Calculated properties

* ordered Cd0.8Hg0.2S in I-4: PET-OMAD-S (machine-learned potential) lowest zone-centre optic mode frequency (negative when imaginary) 42.15 cm-1, isotropic average of the lattice thermal conductivity tensor at 300 K 3.241 W/m-K, lattice thermal conductivity κ_⊥ (normal to c) at 300 K 3.243 W/m-K, c-axis lattice thermal conductivity at 300 K 3.237 W/m-K, directionally averaged lattice thermal conductivity at 300 K without isotope scattering 3.279 W/m-K
* Ga2SeTe2 in Imm2, at 4 GPa: r2SCAN lowest zone-centre optic mode frequency (negative when imaginary) 52.59 cm-1, isotropic average of the lattice thermal conductivity tensor at 300 K 5.087 W/m-K, directionally averaged lattice thermal conductivity at 300 K without isotope scattering 5.209 W/m-K
* ordered Sr0.5Ca0.5F2 in I41/amd: PET-MAD-S 1.6 (machine-learned potential) lowest zone-centre optic mode frequency (negative when imaginary) 124.7 cm-1
* BaCdSn2Se4 in C2/m, on the lattice of PbCdSn2Se4: PET-OMat-S (machine-learned potential) lowest zone-centre optic mode frequency (negative when imaginary) 54.56 cm-1
* Au3NbSe2Te2 in Cmm2: HSE06 lowest zone-centre optic mode frequency (negative when imaginary) 34.92 cm-1
* CoPd3 in P4/mmm: CHGNet 0.3.0 (machine-learned potential) lowest zone-centre optic mode frequency (negative when imaginary) 65.77 cm-1
* Hg2BrI in P42cm, on the lattice of Au2BrI: HSE06+D3(BJ) (remark: doubtful: it relaxed to a cell whose proportions differ from the given one's by over 8%) lowest zone-centre optic mode frequency (negative when imaginary) -85.84 cm-1
* TaS2F in Imma: SevenNet-0 (machine-learned potential) lowest zone-centre optic mode frequency (negative when imaginary) -197.4 cm-1
* Mg2SiO4 in P-3m1, +1.2% uniaxial strain along [11-20]: r2SCAN lowest zone-centre optic mode frequency (negative when imaginary) 155.1 cm-1, average high-frequency dielectric constant 2.708, polarization-averaged long-wavelength refractive index 1.645; vs expt.: unstrained Mg2SiO4 (forsterite): refractive index = 1.65 (at 589 nm, mean of principal indices)
* diindium pentatelluride(I): r2SCAN+D3(BJ) lowest zone-centre optic mode frequency (negative when imaginary) 17.83 cm-1
* CsRbLiRhBr6 in P3m1, +3% biaxial strain in the (11-20) plane: PBEsol lowest zone-centre optic mode frequency (negative when imaginary) 29.52 cm-1, average high-frequency dielectric constant 3.609, polarization-averaged long-wavelength refractive index 1.900
* LaAu2Zn2 in I4/mmm, +0.5% uniaxial strain along [001]: r2SCAN lowest zone-centre optic mode frequency (negative when imaginary) 51.46 cm-1
* CdAl4Sb4Se in R3m: PBEsol lowest zone-centre optic mode frequency (negative when imaginary) 30.85 cm-1
* CaAsH in P21/m, on the lattice of SrAsH: PET-OMat-S (machine-learned potential) lowest zone-centre optic mode frequency (negative when imaginary) 65.75 cm-1
* ScTa5 in Cmmm: PET-OMAD-S (machine-learned potential) lowest zone-centre optic mode frequency (negative when imaginary) 65.61 cm-1
* MoP2 (molybdenum diphosphide) in Pa-3: MACE-MPA-0 (machine-learned potential) lowest zone-centre optic mode frequency (negative when imaginary) -154.7 cm-1
* RbCrF6 in R-3, -3.6% biaxial strain in the (0001) plane: HSE06 lowest zone-centre optic mode frequency (negative when imaginary) -249.4 cm-1
* InGaSTe in P-3m1, -0.5% biaxial strain in the (0001) plane: rVV10 lowest zone-centre optic mode frequency (negative when imaginary) 19.47 cm-1
* GaBr2I in C2/m, at 1 GPa: LDA lowest zone-centre optic mode frequency (negative when imaginary) 20.12 cm-1
* CsInI2 in R-3m: PET-MAD-S 1.6 (machine-learned potential) lowest zone-centre optic mode frequency (negative when imaginary) 21.66 cm-1
* La2Rh in R-3m: PET-MAD-S 1.6 (machine-learned potential) lowest zone-centre optic mode frequency (negative when imaginary) 71.92 cm-1
* MgTlBiCl6 in P312, +2.4% biaxial strain in the (11-20) plane, other dimensions held: PBEsol lowest zone-centre optic mode frequency (negative when imaginary) 29.94 cm-1, average high-frequency dielectric constant 3.434, polarization-averaged long-wavelength refractive index 1.853
* Kr (krypton) in P63/mmc, at 3 GPa: HSE06+D3 lowest zone-centre optic mode frequency (negative when imaginary) 40.02 cm-1
* IrNiCu in I4mm, on the lattice of CoNiCu: SevenNet-0 (machine-learned potential) lowest zone-centre optic mode frequency (negative when imaginary) 130.9 cm-1
* Mg2Zn2S3Te in P3m1, at 6 GPa: r2SCAN lowest zone-centre optic mode frequency (negative when imaginary) 29.69 cm-1
* Ti3Te in Cmcm: MACE-MPA-0 (machine-learned potential) lowest zone-centre optic mode frequency (negative when imaginary) 59.43 cm-1
* Zn3V2O8 (trizinc divanadate) in P-1, at 5 GPa: Hartree-Fock lowest zone-centre optic mode frequency (negative when imaginary) 61.55 cm-1
* SrHfNb2O8 in P-3m1, on the lattice of SrHfV2O8: r2SCAN lowest zone-centre optic mode frequency (negative when imaginary) -95.02 cm-1, average high-frequency dielectric constant 3.600, polarization-averaged long-wavelength refractive index 1.897, extraordinary minus ordinary refractive index 0.002
* layered lithium niobite: PBEsol lowest zone-centre optic mode frequency (negative when imaginary) 69.87 cm-1, average high-frequency dielectric constant 8.546, polarization-averaged long-wavelength refractive index 2.923
* D0a TaNi3: EAM (force field) lowest zone-centre optic mode frequency (negative when imaginary) 115.0 cm-1
* ScTaO4 (scandium orthotantalate) in P21/c: PET-MAD-S 1.6+D3(BJ) (machine-learned potential) lowest zone-centre optic mode frequency (negative when imaginary) 67.86 cm-1, isotropic average of the lattice thermal conductivity tensor at 300 K 8.891 W/m-K, directionally averaged lattice thermal conductivity at 300 K without isotope scattering 8.894 W/m-K
* NbMoN in P4/nmm: PET-OMAD-S (machine-learned potential) lowest zone-centre optic mode frequency (negative when imaginary) 138.2 cm-1